According to DFT-PBEsol, Zr₆AlSiC₄ (P-6m2, no. 187) has a cell volume (12 atoms) of 182.5 Å³.

At the DFT-PBEsol level, V₄NiGa (Cmmm, no. 65) shows a volume of the conventional unit cell (12 atoms) of 150.8 Å³.

At the PET-MAD-S 1.6 (machine-learned potential) level, PbH2 (P41212) shows a cell volume of 204.5 Å³ and a number of atoms in the cell of 12.

At the r2SCAN+rVV10 level, KAg₂PO₄ (I-42m, no. 121) shows a cell volume V (Z = 2) of 225.1 Å³.

At the r2SCAN+rVV10 level, RbTlSnI4 (I4mm) shows a unit cell volume of 655.5 Å³ and a number of atoms in the cell of 14.

At the GFN1-xTB (tight binding) level, MoSSe (Imm2) (remark: doubtful: it relaxed to a cell whose proportions differ from the given one's by over 8%) shows a volume of the conventional unit cell (Z = 8) of 456.1 Å³ and a volume per atom of 19.00 Å³.

According to optB86b-vdW, Dy₂GeI₂ (R-3m, no. 166) has a cell volume V (hexagonal axes) of 477.8 Å³ and a number of atoms in the cell of 15.

At the DFT-PBEsol level, VAu₃ (Pm-3m, no. 221) shows a unit-cell volume of 66.38 Å³ and a number of atoms in the cell of 4.

At the r2SCAN+rVV10 level, GeMoSe₅ (Immm, no. 71) shows a unit cell volume of 808.9 Å³, a number of formula units Z of 4 and a volume per atom of 28.89 Å³.

According to PET-MAD-S 1.6 (machine-learned potential), Al₆N₂As₃Sb (P3m1, no. 156) has a volume of the unit cell of 230.2 Å³, a number of formula units Z of 1 and a volume per atom of 19.19 Å³.

According to DFT (r2SCAN), TiTaFe2 (Fm-3m) (remark: doubtful) has a cell volume (16 atoms) of 220.1 Å³ and a volume per atom of 13.76 Å³.

At the DFT-PBEsol level, WSi₂C₃ (Imm2, no. 44) shows a unit cell volume (12 atoms) of 134.0 Å³.

According to DFT (r2SCAN), Fr₃Cm(PO₄)₂ (P-3m1, no. 164) has a cell volume of 266.4 Å³, a number of atoms in the cell of 14 and a volume per atom of 19.03 Å³.

According to Stillinger-Weber (force field), CdHg₄S₄Te (I-4m2, no. 119) has a unit cell volume of 531.0 Å³ and a number of formula units Z of 2.

At the hybrid DFT (HSE06) level, Mg₂SiGePAs₃ (P1, no. 1) shows a unit cell volume (8 atoms) of 186.1 Å³ and a volume per atom of 23.27 Å³.

At the r2SCAN+U+rVV10 level, KLiMn₂O₄ (C2/m, no. 12) shows a volume of the conventional unit cell of 368.3 Å³ and a number of formula units Z of 4.

According to DFT-PBEsol, TiCu₃In₄ (P4/mmm, no. 123) has a unit cell volume (8 atoms) of 136.4 Å³.

According to PET-OMAD-S (machine-learned potential), Sn₂Ge₂Si₃ (R3m, no. 160) has a conventional cell volume (hexagonal axes, Z = 6) of 1033 Å³ and a volume per atom of 24.59 Å³.

At the DFT (r2SCAN) level, AgIn₃As₂Se₂ (P-4m2, no. 115) shows a unit-cell volume of 226.5 Å³ and a number of formula units Z of 1.

At the BEEF-vdW level, TiNb₂Ga (P4₂/mmc, no. 131) shows a cell volume V (Z = 2) of 136.7 Å³.

According to DFT-PBE, Li10O3I4 (C2/m) has a cell volume (34 atoms) of 616.8 Å³.

According to DFT (r2SCAN), Ni₇GaB₂ (I4/mmm, no. 139) has a unit cell volume of 199.8 Å³ and a number of formula units Z of 2.

According to r2SCAN+rVV10, LiAlSiS₄ (C222₁, no. 20) has a unit-cell volume of 599.5 Å³ and a number of formula units Z of 4.

At the r2SCAN+rVV10 level, Ba₃CdO (I4/mcm, no. 140) shows a unit-cell volume of 654.6 Å³ and a number of formula units Z of 4.